Computed values

r2SCAN+rVV10 predicts that ZnCdHg2Se4 (I-4, No. 82) has a cell volume of 432.2 Å³ and a number of formula units Z of 2. PET-OMat-S (machine-learned potential) predicts that Fe2P (Pnma) has a cell volume (Z = 4) of 131.4 Å³. rigid-ion Morse (force field) gives Zn2Mg2SiGeO8 (Cm, No. 8) a cell volume of 327.2 Å³, a number of formula units Z of 2 and a volume per atom of 11.69 Å³. LDA predicts that cubic ZrC has a cell volume of 100.4 Å³ and a number of formula units Z of 4. r2SCAN gives AuTlAs2 (P4/mmm, No. 123) a cell volume (Z = 1) of 93.54 Å³. SevenNet-l3i5 (machine-learned potential) gives AuAgPdCr (Pmmm, No. 47) a cell volume of 67.41 Å³, a number of atoms in the cell of 4 and a volume per atom of 16.85 Å³. r2SCAN gives Ba4Au4AsPBi2 (P-6m2) a cell volume of 360.4 Å³ and a number of formula units Z of 1. PET-OMAD-S (machine-learned potential) predicts that Al9TiY2 (P-3m1, No. 164) has a cell volume of 212.2 Å³ and a number of atoms in the cell of 12. rev-vdW-DF2 gives SnWS3Se (P3m1, No. 156) a cell volume (Z = 1) of 126.2 Å³. SevenNet-0 (machine-learned potential) gives NaNO3 (R32, No. 155) a cell volume (hexagonal axes, Z = 3) of 201.0 Å³. r2SCAN+U predicts that TlCr2SnO8 (C2/m) has a cell volume (Z = 2) of 385.9 Å³ and a volume per atom of 16.08 Å³. HSE06 predicts that CaGa2S3Se (P1) has a cell volume (7 atoms) of 174.3 Å³. PBE gives Ir5MnMg2B2 (P4/mbm, No. 127) a cell volume (20 atoms) of 262.0 Å³ and a volume per atom of 13.10 Å³. LDA predicts that SrMgNF (R3m, No. 160) (remark: doubtful: it relaxed to a cell whose proportions differ from the given one's by over 8%) has a cell volume (hexagonal axes) of 194.2 Å³ and a number of formula units Z of 3. PBEsol gives Ti5RuFe4 (P4/mmm) a cell volume (10 atoms) of 127.3 Å³ and a volume per atom of 12.73 Å³. PBEsol predicts that CuIrTi2 (P4/mmm, No. 123) has a cell volume (Z = 1) of 56.94 Å³ and a volume per atom of 14.23 Å³. HSE06+D3(BJ) gives Sn3TeS3Se2 (P3m1, No. 156) a cell volume (Z = 1) of 215.9 Å³. PET-OMat-S (machine-learned potential) predicts that Ni6CoMn (P4/mmm, No. 123) has a cell volume (8 atoms) of 88.58 Å³. PET-OMAD-S (machine-learned potential) predicts that InGaAsSb (R3m) has a cell volume (hexagonal axes) of 340.3 Å³ and a number of formula units Z of 3. r2SCAN predicts that RuCo3Y2P4 (C222, No. 21) has a cell volume of 283.9 Å³, a number of formula units Z of 2 and a volume per atom of 14.19 Å³. PET-MAD-S 1.6 (machine-learned potential) predicts that Ti3HfC2N2 (Pmmm, No. 47) has a cell volume (8 atoms) of 83.88 Å³. r2SCAN predicts that La2CuN (Cmcm) has a cell volume (Z = 4) of 342.2 Å³. vdW-DF-cx gives antifluorite Li2Po a cell volume (Z = 4) of 308.3 Å³. r2SCAN predicts that Al3Ga3P2Sb4 (P3m1, No. 156) has a cell volume of 314.8 Å³ and a number of formula units Z of 1.